Calculated properties

crystal & symmetry & case & functional & remark & result & experimental value \\
\hline
Hf5NbC6 & C2/m & - & r²SCAN & - & convex hull distance ΔE_hull 0.0 meV/atom; cohesive energy 8.02 eV/atom; electronic density of states at the Fermi level N(E_F) 0.16 per eV per atom; bare electronic specific heat coefficient γ 4.7 mJ/(mol K²); ρ 11.95 g cm⁻³; SOC-corrected formation energy -1.027 eV/atom & - \\
laitakarite (Bi4Se3) & - & - & r2SCAN+rVV10 & - & Cv (T = 50 K) 102.2 J/(mol K); Cv (T = 100 K) 149.1 J/(mol K); Cv (T = 200 K) 167.3 J/(mol K); Cv (T = 298 K) 171.5 J/(mol K); Cv (T = 600 K) 173.6 J/(mol K); Cv (T = 1000 K) 174.3 J/(mol K) & - \\
ScVO4 & Cmcm & - & GGA-PBEsol & - & lowest optical phonon frequency at Γ (imaginary shown as negative) 131.1 1/cm; linear CTE α_avg (300 K) 5.048 ppm/°C; thermodynamic Grüneisen parameter γ_th at room temperature 0.522; heat capacity C_p at room temperature 110.22 J/(mol K); standard entropy at 298.15 K 108.30 J/(mol K) & ScVO4 (zircon, I41/amd): linear thermal expansion coefficient 12.95 10⁻⁶/K (along c, 293 to 1473 K, high-temperature XRD) \\
Si2Te3 & P-31m, No. 162 & - & r2SCAN+rVV10 & - & vib. entropy (50 K) 30.5 J/(mol K); vib. entropy (100 K) 77.5 J/(mol K); vib. entropy (200 K) 144.5 J/(mol K); vib. entropy (298 K) 189.5 J/(mol K); vib. entropy (600 K) 273.5 J/(mol K); vib. entropy (1000 K) 336.0 J/(mol K) & - \\
La2PtCu3Ge4 & P-4m2, No. 115 & - & r²SCAN & - & convex hull distance ΔE_hull 45 meV/atom; cohesive energy 4.74 eV/atom; electronic density of states at the Fermi level N(E_F) 0.33 per eV per atom; bare electronic specific heat coefficient γ 7.9 mJ/(mol K²); ρ 8.58 g cm⁻³; SOC-corrected formation energy -0.663 eV/atom & - \\
NiAl:Co,In (1 Co_Ni per 10 Ni sites, 3 In_Al per 10 Al sites) & - & - & r²SCAN & it fails the test of stability & relative formation volume -13.3 %; heat of formation -0.452 eV/atom; energy above competing phases 0.077 eV/atom & - \\
MgSnN2 & P3m1, No. 156 & - & r²SCAN & - & standard entropy at 298.15 K 70.48 J/(mol K) & - \\
TiVN2 & R-3m & -0.75% biaxial strain in the (0001) plane & PBEsol+DMFT & - & Sommerfeld coefficient γ 9.556 mJ/(mol K²) & - \\
Sr2CuSbP & Cmc21, No. 36 & - & r2SCAN+rVV10 & - & convex hull distance ΔE_hull 93 meV/atom; cohesive energy 3.82 eV/atom; electronic density of states at the Fermi level N(E_F) 0.36 per eV per atom; bare electronic specific heat coefficient γ 4.25 mJ/(mol K²); ρ 4.77 g cm⁻³; SOC-corrected formation energy -0.952 eV/atom & - \\
ZnCrN2 & Pna21, No. 33 & - & r²SCAN & - & Cv (T = 50 K) 10.8 J/(mol K); Cv (T = 100 K) 30.0 J/(mol K); Cv (T = 200 K) 58.0 J/(mol K); Cv (T = 298 K) 74.4 J/(mol K); Cv (T = 600 K) 92.0 J/(mol K); Cv (T = 1000 K) 96.8 J/(mol K) & - \\
Co2Si(P2O7)2 & C2/c, No. 15 & - & r2SCAN+U & - & Cv (T = 50 K) 46 J/(mol K); Cv (T = 100 K) 132 J/(mol K); Cv (T = 200 K) 252 J/(mol K); Cv (T = 298 K) 328 J/(mol K); Cv (T = 600 K) 443 J/(mol K); Cv (T = 1000 K) 489 J/(mol K) & - \\
W2Fe3Sb & P63/mmc, No. 194 & - & PBEsol+DMFT & - & Sommerfeld coefficient γ 69.54 mJ/(mol K²) & - \\
Hf3N2 & R3m, No. 160 & - & r²SCAN & - & convex hull distance ΔE_hull 107 meV/atom; cohesive energy 7.23 eV/atom; electronic density of states at the Fermi level N(E_F) 0.48 per eV per atom; bare electronic specific heat coefficient γ 5.65 mJ/(mol K²); ρ 13.46 g cm⁻³; SOC-corrected formation energy -1.503 eV/atom & - \\
BiSc4N2S & P-6m2, No. 187 & - & r²SCAN & - & convex hull distance ΔE_hull 134 meV/atom; cohesive energy 5.57 eV/atom; electronic density of states at the Fermi level N(E_F) 0.53 per eV per atom; bare electronic specific heat coefficient γ 10.00 mJ/(mol K²); ρ 5.82 g cm⁻³; SOC-corrected formation energy -1.691 eV/atom & - \\
Sr2MnRh4Sn3 & P-4m2, No. 115 & - & r²SCAN & - & convex hull distance ΔE_hull 28 meV/atom; cohesive energy 4.47 eV/atom; electronic density of states at the Fermi level N(E_F) 0.43 per eV per atom; bare electronic specific heat coefficient γ 10.2 mJ/(mol K²); ρ 7.70 g cm⁻³; SOC-corrected formation energy -0.627 eV/atom & - \\
Pd4PtCu3 & Pmma, No. 51 & - & r²SCAN & - & convex hull distance ΔE_hull 24 meV/atom; cohesive energy 4.31 eV/atom; electronic density of states at the Fermi level N(E_F) 0.67 per eV per atom; bare electronic specific heat coefficient γ 12.64 mJ/(mol K²); ρ 12.19 g cm⁻³; SOC-corrected formation energy -0.089 eV/atom & - \\
Eu2MgMoO6 & C2/m, No. 12 & - & r²SCAN & - & convex hull distance ΔE_hull 0.0 meV/atom; cohesive energy 5.80 eV/atom; electronic density of states at the Fermi level N(E_F) 0.37 per eV per atom; bare electronic specific heat coefficient γ 8.7 mJ/(mol K²); ρ 7.15 g cm⁻³ & - \\
SrCo2GeAs & I4mm, No. 107 & - & r²SCAN & - & convex hull distance ΔE_hull 80 meV/atom; cohesive energy 4.08 eV/atom; electronic density of states at the Fermi level N(E_F) 0.44 per eV per atom; bare electronic specific heat coefficient γ 5.20 mJ/(mol K²); ρ 6.58 g cm⁻³ & - \\
HfNb3C4 & Pm-3m, No. 221 & - & r2SCAN, harmonic & - & r2SCAN vibrational entropy at 298 K 149.6 J/(mol K); r2SCAN frequency of the highest-lying Γ phonon before the LO-TO correction 634 1/cm; largest-magnitude imaginary frequency in the r2SCAN phonon spectrum (shown as negative, 0 if none) 0 1/cm; lowest optical phonon frequency ω_opt(Γ) in r2SCAN (< 0 if imaginary) 182 1/cm; average phonon frequency (r2SCAN) 372 1/cm; DFT-r2SCAN zero point energy 69.2 meV/atom & - \\
LiCu3MnTe4 & P-43m & - & r²SCAN & - & convex hull distance ΔE_hull 58 meV/atom; cohesive energy 3.17 eV/atom; electronic density of states at the Fermi level N(E_F) 0.48 per eV per atom; bare electronic specific heat coefficient γ 10.17 mJ/(mol K²); ρ 5.68 g cm⁻³; SOC-corrected formation energy -0.327 eV/atom & - \\
La6Co2Ni & P-31m, No. 162 & - & PBEsol+DMFT & - & Sommerfeld coefficient γ 17.649 mJ/(mol K²) & - \\
Hf4ZnIn2 & Cmmm, No. 65 & - & r²SCAN & - & convex hull distance ΔE_hull 69 meV/atom; cohesive energy 4.70 eV/atom; electronic density of states at the Fermi level N(E_F) 0.61 per eV per atom; bare electronic specific heat coefficient γ 10.01 mJ/(mol K²); ρ 11.11 g cm⁻³; SOC-corrected formation energy -0.173 eV/atom & - \\
Ta4ZnC2As & P-6m2 & - & r²SCAN & - & convex hull distance ΔE_hull 74 meV/atom; cohesive energy 6.95 eV/atom; electronic density of states at the Fermi level N(E_F) 0.35 per eV per atom; bare electronic specific heat coefficient γ 6.56 mJ/(mol K²); ρ 12.97 g cm⁻³; SOC-corrected formation energy -0.529 eV/atom & - \\
La2Co3CuGe4 & P-4m2 & - & r²SCAN & - & convex hull distance ΔE_hull 70 meV/atom; cohesive energy 4.63 eV/atom; electronic density of states at the Fermi level N(E_F) 0.65 per eV per atom; bare electronic specific heat coefficient γ 15.2 mJ/(mol K²); ρ 7.76 g cm⁻³ & - \\
Au2ZnSb & C2/m, No. 12 & - & r²SCAN & - & convex hull distance ΔE_hull 109 meV/atom; cohesive energy 2.75 eV/atom; electronic density of states at the Fermi level N(E_F) 0.35 per eV per atom; bare electronic specific heat coefficient γ 3.28 mJ/(mol K²); ρ 12.22 g cm⁻³; SOC-corrected formation energy -0.037 eV/atom & - \\
NaLi3Pa2S6 & C2/m, No. 12 & - & r²SCAN & - & cohesive energy 4.71 eV/atom; electronic density of states at the Fermi level N(E_F) 0.18 per eV per atom; bare electronic specific heat coefficient γ 5.2 mJ/(mol K²); ρ 4.66 g cm⁻³; SOC-corrected formation energy -1.694 eV/atom & - \\
μ-Ta7Fe6 & - & - & r²SCAN & - & Cv (T = 50 K) 82 J/(mol K); Cv (T = 100 K) 196 J/(mol K); Cv (T = 200 K) 281 J/(mol K); Cv (T = 298 K) 303 J/(mol K); Cv (T = 600 K) 318 J/(mol K); Cv (T = 1000 K) 322 J/(mol K) & - \\
Ni2GaS4 & Fd-3m, No. 227 & - & PBEsol+DMFT & - & Sommerfeld coefficient γ 20.797 mJ/(mol K²) & - \\
MnCo5Ga4 & P4/mmm, No. 123 & - & r²SCAN & - & Cv (T = 50 K) 39 J/(mol K); Cv (T = 100 K) 132 J/(mol K); Cv (T = 200 K) 208 J/(mol K); Cv (T = 298 K) 230 J/(mol K); Cv (T = 600 K) 244 J/(mol K); Cv (T = 1000 K) 248 J/(mol K) & - \\
ordered MoTe0.5Se1.5 & P3m1, No. 156 & - & r2SCAN+rVV10 & - & Cv (T = 50 K) 16.5 J/(mol K); Cv (T = 100 K) 42.0 J/(mol K); Cv (T = 200 K) 63.0 J/(mol K); Cv (T = 298 K) 69.0 J/(mol K); Cv (T = 600 K) 73.2 J/(mol K); Cv (T = 1000 K) 74.4 J/(mol K) & - \\
rock-salt YN & Fm-3m, No. 225 & - & r2SCAN, quasi-harmonic to first order, at constant pressure, with the electrons' part, if any & - & r2SCAN isobaric heat capacity at room temperature 42.2 J/(mol K) & heat capacity 39.3 J/(mol K) (298 K) \\
melt-quenched amorphous W–Ca (78 at.% W and 22 at.% Ca) & - & - & r²SCAN & a learned potential made the glass; the alloy has partly unmixed & density of states N(E_F) 0.77 per eV per atom; bare linear-in-T coefficient of the electronic specific heat 2.2 ×10⁻⁴ k_B/K per atom & - \\